Calculated properties

junction between Sn$_{0.125}$Ge$_{0.875}$ and Si$_{0.0625}$Ge$_{0.84375}$Sn$_{0.09375}$ on Ge(001); HSE06 + SOC; ΔE$_{c}$ (Si0.0625Ge0.84375Sn0.09375 relative to Sn0.125Ge0.875) 0.0558 eV; ΔE$_{v}$ (Sn0.125Ge0.875 relative to Si0.0625Ge0.84375Sn0.09375) 0.104 eV; calculated band gap of Si$_{0.0625}$Ge$_{0.84375}$Sn$_{0.09375}$ 0.543 eV
WZrS$_{2}$Te$_{2}$ (space group P3m1); rVV10 (remark: without LO-TO splitting); highest optical phonon frequency at Γ 351 1/cm
BaP$_{3}$ (space group C2/m), at 600 K; r2SCAN; phonon frequency below which 50% of the heat is carried 44 1/cm; phonon frequency below which 90% of the heat is carried 97 1/cm
TiSi$_{3}$O$_{8}$ (space group P2/m); optB86b-vdW (remark: doubtful); m$_{e}$* 1.14 mₑ
GeSbTe$_{3}$ (space group R3m); r2SCAN+rVV10; lowest zone-center optical phonon frequency (negative if imaginary) 40.53 1/cm
Sc$_{4}$PSe$_{3}$ (space group Pm$\bar{3}$m), -2% biaxial strain in the (111) plane; WC (remark: doubtful); mean density of states in a window of roughly ±0.2 eV centred on E$_{F}$ 0.448 states/eV per atom
C$_{8}$H$_{10}$K$_{2}$N$_{2}$Zn (space group C2/c); HSE06; calculated E$_{g}$ 6.1 eV
C6H4Cl2CoN2 (space group Pnma); r2SCAN+rVV10 (remark: elastically unstable); elastic tensor component C$_{44}$ -0.9 GPa; elastic tensor component C$_{55}$ 14.8 GPa; elastic tensor component C$_{66}$ 0.7 GPa
TaY$_{3}$O$_{7}$ (space group Cmcm), mobile electrons; r2SCAN + SOC; absolute Seebeck coefficient S(T = 600 K) at doping level N = 1e+18 cm⁻³ -720 μV K⁻¹; absolute Seebeck coefficient S(T = 600 K) at doping level N = 1e+19 cm⁻³ -522 μV K⁻¹; absolute Seebeck coefficient S(T = 600 K) at doping level N = 1e+20 cm⁻³ -325 μV K⁻¹; absolute Seebeck coefficient S(T = 600 K) at doping level N = 1e+21 cm⁻³ -138 μV K⁻¹
AlCo$_{3}$ (space group Fm$\bar{3}$m); r2SCAN; free-carrier plasma energy without interband screening 6.97 eV; lowest-energy plasmon 17.51 eV; plasmonic quality factor −ε$_{1}$/ε$_{2}$ at 633 nm 1.3; fraction of incident sunlight absorbed by an opaque specimen 32 %; daylight transmission at 10 nm thickness 34 %; ⟨ε$_{2}$^inter⟩ (800–2500 nm) 20
CuC8H16S4I (space group I4); r2SCAN+rVV10; effective mass of electrons in the (001) plane 1.7 mₑ; electron effective mass m$_{e}$* along the c direction 1.6 mₑ
AgAlP2S6 (space group C2); r2SCAN+rVV10; sliding barrier ΔE$_{slide}$ 1.25 meV Å⁻²
Sr2CaAlGe2 (space group Ibam); r2SCAN; electric field gradient (EFG) V$_{zz}$ at germanium nuclei -7.48 ×10²¹ V/m²; germanium electric field gradient (EFG) asymmetry parameter 0.28; modulus of the germanium nuclear quadrupole coupling e²Qq/h 35.4 MHz; highest zero-field quadrupole resonance frequency of the Ge nuclei 5.87 MHz
AlGaB$_{3}$N$_{5}$ (space group R3m); HSE06 (remark: without LO-TO splitting); highest optical phonon frequency at Γ 1258 1/cm
ZnSr$_{2}$Mg (space group P4/mmm); vdW-DF2; C$_{13}$ 14.12 GPa; C$_{33}$ 30.55 GPa; C$_{44}$ 15.79 GPa; polycrystalline Poisson's ratio ν (Hill average) 0.233; longitudinal wave speed c$_{L}$ in a polycrystal 3.418 km s⁻¹; polycrystalline shear wave velocity 2.016 km s⁻¹
Sc2Rh3Ir3 (space group Pmmm); r2SCAN; reflectance at a wavelength of 450 nm 50 %; reflectance at a wavelength of 550 nm 74 %; reflectance at a wavelength of 633 nm 75 %; reflectance at a wavelength of 650 nm 75 %
cubic TaN(100) on top of c-BN(110); r2SCAN+rVV10 with HSE06 band edges (remark: this method failed a lab check: a barrier's change between two metals on one substrate); electron injection barrier 3.42 eV; hole injection barrier 2.38 eV
Ga$_{8}$Sr$_{3}$ (space group Immm); r2SCAN (remark: metallic, and in good metals electrons carry most of the heat); K/μ 1.40; longitudinal sound velocity 4.34 km s⁻¹; speed of sound (transverse waves) 2.63 km s⁻¹; average sound speed v$_{avg}$ 2.91 km s⁻¹; characteristic Debye temperature Θ 303 K; minimum lattice thermal conductivity 0.65 W/mK
LaY2ScTe4 (space group P2/m); r2SCAN+rVV10; color coordinate L* 52; CIELAB a* 20; CIELAB b* (+ yellow, − blue) 15; chroma C* 25
PtSi on GaP(001); r2SCAN; interfacial energy 0.81 J/m²
BaCaV2O7 (space group Pnma); r2SCAN; elastic tensor component C$_{11}$ 89.9 GPa; elastic tensor component C$_{12}$ 46.8 GPa; elastic tensor component C$_{13}$ 38.9 GPa; elastic tensor component C$_{22}$ 110 GPa; elastic tensor component C$_{23}$ 31.1 GPa; elastic tensor component C$_{33}$ 72.1 GPa
Zn$_{6}$TiMg$_{5}$ (space group Cmmm); r2SCAN; K$_{0}$ 66 GPa
GaScLa (space group P4/nmm); r2SCAN (remark: metallic, and in good metals electrons carry most of the heat); K/μ 2.49; longitudinal sound velocity 3.97 km s⁻¹; speed of sound (transverse waves) 2.03 km s⁻¹; average sound speed v$_{avg}$ 2.28 km s⁻¹; characteristic Debye temperature Θ 226 K; minimum lattice thermal conductivity 0.50 W/mK
Ir$_{2}$CrMo (space group I4/mmm); r2SCAN; volume 14 Å³ per atom